First-principles data

Calculations on Ta₂Si (I4/mcm) (-1.6% uniaxial strain along [100]) with OFR2 yield a D(E) averaged from about 0.2 eV below to about 0.2 eV above EF of 0.540 states/eV per atom.

With r2SCAN meta-GGA, we obtain for SrTiPt₂Sn (I4̄m2) a D(E) averaged from about 0.2 eV below to about 0.2 eV above EF of 0.696 states/eV per atom.

With vdW-DF2, we obtain for Cu₇Sn₃ (C2/m) (+3% uniaxial strain along [001]) a D(E) averaged from about 0.2 eV below to about 0.2 eV above EF of 0.317 states/eV per atom.

Calculations on Hf₃CoNi₂Si₃ (P3m1) (+3% uniaxial strain along [0001]) with MS1 yield a D(E) averaged from about 0.2 eV below to about 0.2 eV above EF of 0.601 states/eV per atom.